DFT results

ScInSi2O7 (space group Imma, no. 74), -1% biaxial strain parallel to (001) by DFT (PBEsol) → electron effective mass 0.45 m_e
CuAuAl2S4 (space group I-42m, no. 121) by DFT (r2SCAN) → electron effective mass 0.23 m_e
Zn3TeS2 (space group Cc, no. 9) by r2SCAN+rVV10, without spin-orbit coupling, over all directions → electron effective mass 0.17 m_e
BiAs3S6 (space group P21/m, no. 11) by HSE12 → electron effective mass 0.44 m_e